First-principles data

Within r²SCAN+rVV10, Cs₂Co₂S₂Cl (space group I4/mmm, no. 139) (remark: the magnetic order is undecided) is found to have a total spin moment of 0.00 μB/formula unit.
Within r2SCAN meta-GGA, NaYZnWO6 (space group P21) is found to have a magnetic moment per formula unit of 0.00 μB.